[r2SCAN+U] Mn2O3Sr [P-3m1, #164]: bulk modulus = 131 GPa